DFT results

Task: estimate the r2SCAN result for hexagonal Ni2Sc3Zn3 [P-62m].
Answer: wavelength of the dip in reflectivity 420 nm and reflectance at the dip minimum 51 %

Q: What does r2SCAN give for RuIrGaSi [F-43m]?
A: The wavelength of the dip in reflectivity is 540 nm and the reflectance at the dip minimum is 42 %.

Q: What does r2SCAN+rVV10 give for tetragonal AsBiIn2 [I-42d]?
A: The wavelength of the dip in reflectivity is 390 nm and the reflectance at the dip minimum is 36 %.

Q: What does r2SCAN give for rhombohedral Ag2AlSr [R-3m]?
A: The wavelength of the dip in reflectivity is 550 nm and the reflectance at the dip minimum is 53 %.